## HfZr3N4 [R-3m], neutral N vacancy
r2SCAN results
change in net spin moment caused by a single vacancy: 0.00 μB

## Ge3Si [I-42d]
r2SCAN results
total magnetic moment per atom: 0.0 μB per atom